Simulation summary

With r²SCAN, we obtain for the (100) surface of gadolinium dihydride (GdH2) (space group Fm-3m, No. 225) (terminated by half a layer of Gd, with 2 H beneath) an outward relaxation of surface Gd atoms relative to the slab center of -0.22 angstrom.
With r²SCAN, we obtain for Sc4In (space group I4/m, No. 87) a perceptual lightness L* of 79, a CIELAB a* (+ red, − green) of 0.00, a color parameter b* of 9 and a CIE 1976 a,b chroma of 9.
Calculations on PuMn2 (space group R-3m, No. 166) with r²SCAN yield a single-crystal elastic constant C11 of 138 GPa, a single-crystal elastic constant C12 of 25.5 GPa, a single-crystal elastic constant C13 of 23.8 GPa, a single-crystal elastic constant C33 of 126 GPa, a single-crystal elastic constant C44 of 42.9 GPa and a single-crystal elastic constant C14 of 8.0 GPa.
Calculations on GaBNAs (space group P-6m2, No. 187) with SevenNet-0+D3(BJ) (machine-learned potential) (remark: doubtful: it relaxed to a cell whose proportions differ from the given one's by over 8%; without LO-TO splitting) yield a top zone-centre optical mode of 730 cm-1.
Calculations on the (100) surface of Ba3PdIn2 (space group Pnma) with r²SCAN yield an E_surf of 0.43 J/m^2.
Calculations on BaNi2Al2 (space group C2/m, No. 12) with HSE (remark: doubtful: it includes the strain energy of another functional's geometry) yield a formation energy per atom of -0.31 eV per atom.
With r²SCAN, we obtain for Cs2Np2(PO4)F7 (space group P21/c, No. 14) a P–O nearest-neighbor distance of 1.54 angstrom, a Np–F nearest-neighbor distance of 2.15 angstrom and a Cs–F nearest-neighbor distance of 2.84 angstrom.
With r²SCAN+rVV10, we obtain for CsTlIBr (space group R3m) a zz component of the Cs electric-field-gradient tensor in its principal axis system of -5.26 ×10²¹ V/m², a Cs quadrupolar asymmetry parameter ηQ of 0.00, a Cs quadrupolar coupling constant CQ (absolute value) of 0.436 MHz, a highest nuclear quadrupole resonance frequency of cesium of 0.093 MHz, a zz component of the Tl electric-field-gradient tensor in its principal axis system of 0.56 ×10²¹ V/m² and a Tl quadrupolar asymmetry parameter ηQ of 0.00.
Calculations on CrB-type yttrium monosilicide (+0.8% uniaxial strain along [100]) with HSE (remark: without LO-TO splitting) yield a top zone-centre optical mode of 349 cm-1.
Calculations on the (110) surface of CaAl4O7 (space group C2/c) (ending in O over Al, from the bulk band edges) with r²SCAN yield a surface IP of 6.47 eV.
With r²SCAN, we obtain for β-NbPd3(001) an E_surf of 1.96 J/m^2.
With r²SCAN with HSE06 band edges, we obtain for Sc-site Mn (Mn_{Sc}) in YScO2Se (space group P21/m, No. 11) an unpaired electron number in the q = +1 state of 3, an unpaired electron number in the q = 0 state of 4 and an unpaired electron number in the q = -1 state of 5.
Calculations on Ca7Sb3N2 (space group I4/mmm, No. 139) with r²SCAN yield an Ep,mid/Ep,max of the three principal plasma energies of 1, a solar absorption efficiency of a flat surface of 74 %, a light transmittance τv of a layer of thickness 10 nm under daylight illumination of 82 %, a −ε1/ε2 at 633 nm of 0.00, a reflectivity at 633 nm of 18 % and a polarised reflectance contrast ΔR at 633 nm of 1 points.
With r²SCAN+U, we obtain for the (110) surface of cobalt blue (CoAl2O4) (terminated by half a layer of Al, with O beneath) an outward relaxation of surface Al atoms relative to the slab center of -0.29 angstrom.
With r²SCAN, we obtain for Ca6Zn5Ga (space group Cmmm, No. 65) a Re(ε) at 633 nm of -3.0 and an imaginary part of the relative permittivity at 633 nm of 8.8.
With r²SCAN, we obtain for K2Y4Cu4Se9 (space group C2/m, No. 12) a single-crystal elastic constant C11 of 79.1 GPa, a single-crystal elastic constant C12 of 35.1 GPa, a single-crystal elastic constant C13 of 29.5 GPa, a single-crystal elastic constant C22 of 110 GPa, a single-crystal elastic constant C23 of 20.6 GPa and a single-crystal elastic constant C33 of 93.9 GPa.
With HSE, we obtain for PbGe2Br6 (space group C2/m, No. 12) a theoretical monolayer band gap of 3.19 eV.
With r²SCAN+rVV10, we obtain for C12H24Br2N6S3Zn (space group R3, No. 146) a ∂Eg/∂p of 21.3 meV/GPa, a theoretical hydrostatic deformation potential of the gap (dE_g/dlnV) of -0.32 eV, a theoretical slope of the minimum direct gap vs. ln(V/V0) of -0.18 eV and a K of 15.1 GPa.
Calculations on Hf2BSe (space group R3m, No. 160) with HSE yield a DOS within ~0.2 eV of EF of 0.327 states/eV per atom and a Fermi velocity averaged over the Fermi surface of 5.396 10⁵ m/s.
With r²SCAN, we obtain for La3Zn2Al3 (space group Cmcm) a mean Bader atomic volume of lanthanum of 25.6 Å³, a mean Bader atomic volume of zinc of 23.9 Å³ and a mean Bader atomic volume of aluminum of 24.2 Å³.
With HSE, we obtain for Zr2Se (space group Cmcm, No. 63) a DOS within ~0.4 eV of EF of 0.435 states/eV per atom.
With r²SCAN + SOC, we obtain for rubidium-intercalated graphite (RbC8) (remark: The undoped crystal's own electrons and holes change the coefficient by 10 μV/K or more up to 10²¹ per cm³ at 300 K, up to 10²¹ at 600 K and up to 10²¹ at 900 K, and the second set's often at heavier doping and lower temperature too. Those values, of which some even have their sign reversed, hang on the overlap, and on giving electrons and holes the same relaxation time. r2SCAN can close a real gap. HSE06 gives these bands no gap) an undoped a-axis Seebeck coefficient at 300 K of -7 μV/K, an undoped a-axis Seebeck coefficient at 600 K of -14 μV/K, an undoped a-axis Seebeck coefficient at 900 K of -22 μV/K, a b-axis Seebeck coefficient αb (undoped, T = 600 K) of -13 μV/K and a b-axis Seebeck coefficient αb (undoped, T = 900 K) of -20 μV/K.
With r²SCAN, we obtain for Pd7ZnP2Te2 (space group I4/mmm, No. 139) a Re(ε) at 633 nm of -13 and an imaginary part of the relative permittivity at 633 nm of 25.
Calculations on Fr2Fe3F8 (space group C2/m, No. 12) with r²SCAN+U yield a convex hull distance ΔE_hull of 32 meV/atom, a ρ of 5.15 g/cm3 and a formation energy with SOC of -2.637 eV per atom.